First-principles data

CaCuAl4 in Cmcm; r2SCAN; Im ε_inter at ħω = 0.5 eV 72; Im ε_inter at ħω = 0.75 eV 53; Im ε_inter at ħω = 1 eV 39; Im ε_inter at ħω = 1.25 eV 33; Im ε_inter at ħω = 1.5 eV 29; Im ε_inter at ħω = 2 eV 33
NdAuIn in #189; r2SCAN; Im ε_inter at ħω = 3 eV 18; Im ε_inter at ħω = 5 eV 6.5
La6AuAs5 in C2/m; r2SCAN+rVV10; Im ε_inter at ħω = 0.5 eV 24; Im ε_inter at ħω = 0.75 eV 10; Im ε_inter at ħω = 1 eV 11; Im ε_inter at ħω = 1.25 eV 5.3; Im ε_inter at ħω = 1.5 eV 6.0; Im ε_inter at ħω = 2 eV 13
NbGe2 in #139; r2SCAN; Im ε_inter at ħω = 3 eV 25; Im ε_inter at ħω = 5 eV 11